Computed values

1. ordered Hf0.8Ti0.2Ru [P4/mmm]: r2SCAN cell volume (10 atoms) 163.8 Å³, volume per atom 16.38 Å³
2. Ga5AlAs6 [P3m1]: PBEsol cell volume (12 atoms) 272.8 Å³
3. C6H12Se2 [P-1]: r²SCAN+D3(BJ)-ATM cell volume 418.9 Å³, number of atoms in the cell 40, volume per atom 10.47 Å³
4. Sc4Ag4Al3Ga [Imm2]: optPBE-vdW cell volume 457.7 Å³, number of atoms in the cell 24